Calculated properties

Calculations on monoclinic LiV3Mn2O8 in C2/m, monoclinic with r2SCAN (remark: another spin order may be lower) yield a net magnetic moment of 14.0 μB per formula unit.
With r2SCAN, we obtain for triclinic SrZnGa2S5 in P1, triclinic a net moment of 0.00 μB/formula unit.
With BEEF-vdW, we obtain for tetragonal Fe4Pt4Ni in I4/mmm, tetragonal a net moment m per formula unit of 13.38 μ_B.
With r2SCAN, we obtain for orthorhombic Ru2Ge3 in Pbcn, orthorhombic a net moment m per formula unit of 0.00 μ_B.
With HSE06, we obtain for orthorhombic AgFe2SbTe4 in Aem2, orthorhombic a magnetic moment of 0.00 μB/formula unit.
Calculations on hexagonal CoAl in P-6m2, hexagonal with LDA yield a magnetic moment of 0.42 μB per formula unit.
With revPBE0, we obtain for monoclinic Cs4IrS4 in C2/m, monoclinic (remark: not the ground state) a net moment m per formula unit of 3.00 μ_B.
Calculations on tetragonal CuZn2BS4 in I-42m, tetragonal with HSEsol yield a net magnetic moment of 0.00 μB/formula unit.
With r2SCAN+rVV10, we obtain for PdBrCl in P3m1 a magnetic moment per formula unit of 0.00 μB.
Calculations on orthorhombic PbRuO4 in Cmmm, orthorhombic with PBEsol yield a magnetic moment of 0.00 μB/formula unit.
Calculations on Fr2NaAmBr6 in Fm-3m with r2SCAN+rVV10 yield a net moment m per formula unit of 6.0 μ_B.
Calculations on trigonal Ba(OH)2 in P-3m1, trigonal with r2SCAN yield a total spin moment of 0.00 μB/formula unit.
With r2SCAN+U, we obtain for monoclinic Y11W12O45(BO3) in Cm, monoclinic (remark: the magnetic order is undecided) a net moment m per formula unit of 0.00 μ_B.
Calculations on orthorhombic NaGeB3 in Amm2, orthorhombic with r2SCAN+rVV10 yield a M_tot of 0.00 μB per formula unit.
Calculations on monoclinic W3SiN6 in P21, monoclinic with r2SCAN yield a M_tot of 0.00 μB per formula unit.
Calculations on Ca2IrH5 in P4/nmm with PBE yield a magnetic moment per formula unit of 0.00 μB.
With WC, we obtain for cubic Sr2ScReO6 in Fm-3m, cubic (remark: doubtful; another spin order may be lower) a magnetic moment of 0.64 μB per formula unit.
With r2SCAN, we obtain for Zn15Hf16TiO48 in P1 (remark: the magnetic order is undecided) a net moment per formula unit of 2.00 μB.
With r2SCAN, we obtain for Nb2Co4GaGe in P4/mmm a magnetic moment of 4.99 μB per formula unit.
Calculations on hexagonal GeH3AsO6 in P63, hexagonal with r2SCAN+rVV10 yield a magnetic moment of 0.00 μB per formula unit.
With r2SCAN, we obtain for orthorhombic Ca2Ni3Si5 in Ibam, orthorhombic a magnetic moment of 0.00 μB per formula unit.
With r2SCAN, we obtain for tetragonal Zr2CoNiGe2 in P-4m2, tetragonal (remark: another spin order may be lower) a total magnetic moment of 1.36 μB per formula unit.
Calculations on monoclinic ZrVS4 in Cm, monoclinic with r2SCAN+D3(BJ) (remark: another spin order may be lower) yield a total magnetic moment of 1.15 μB per formula unit.
Calculations on NiOF3 in C2/m with LDA+U (remark: another spin order may be lower) yield a magnetic moment of 2.0 μB per formula unit.